Crystal & Space group & Case & Method & Charge-state +1 formation energy (E$_F$ at the VB maximum) [eV] & Charge-state 0 formation energy (E$_F$ at the VB maximum) [eV] & Charge-state -1 formation energy (E$_F$ at the VB maximum) [eV] \\
\hline
Ag$_2$SnTeS$_2$ & Imm2 & antimony incorporated on the tin sublattice, in the growth that favours it most & r2SCAN+rVV10 with HSE06 band edges & 0.17 & 0.59 & 1.46 \\